- TlBS2 (space group R-3m): HSE06 calculated E_g (direct) 2.61 eV, calculated band gap with SOC 2.34 eV